formula & symmetry & functional & cell volume (8 atoms) [Å³] \\
\hline
Na$_{2}$YInSe$_{4}$ & P2/m & PET-OMat-S (machine-learned potential) & 204.9 \\